Calculated properties

strontium indium nitride Sr₃InN₃ (P6₃/m) by r2SCAN → energy offset between the first and second valence bands 0.01 eV